Computed values

Calculations on Sr4P2ClI in #166 with r2SCAN meta-GGA yield a calculated band-gap energy of 1.86 eV. With DFT (PBEsol), we obtain for Cu2PbGeS2Se2 in #5 (remark: doubtful: it relaxed to a cell whose proportions differ from the given one's by over 8%) a hole conductivity effective mass (directional harmonic mean) of 0.836 mₑ. Calculations on Sr3NiPtO6 in #167 with HSE06 hybrid DFT yield a calculated minimum direct band gap of 4.32 eV and a calculated SOC-corrected band gap of 4.07 eV. With r2SCAN meta-GGA, we obtain for amorphous CaMgSi2O6 (remark: a learned potential made the glass) a static dielectric constant ε_s of 7.65 and an optical dielectric constant of 2.61.